First-principles data

r2SCAN meta-GGA predicts that Mg2Zr2Ir3 [R-3m] has a N_4d(E_F) of Zr in states/(eV·Zr atom) of 0.63 and a N_5d(E_F) of Ir in states/(eV·Ir atom) of 0.28.

r²SCAN+rVV10 predicts that CdPo (cadmium polonide) [F-43m, no. 216] has a Cd RMS displacement per axis at 298 K of 0.185 Å and a Po RMS displacement per axis at 298 K of 0.156 Å.

TASK predicts that Be2Al2O5 [C222_1, no. 20] has a theoretical bandgap of 8.51 eV.

r2SCAN meta-GGA gives Hf6Pt7Al16 [Fm-3m, no. 225] a G of 90.6 GPa, a Young's modulus of 229 GPa, a Poisson's ratio of 0.26, a calculated density of 10.2 g/cm3, a bulk modulus of elasticity of 161 GPa and a universal anisotropy of 0.18.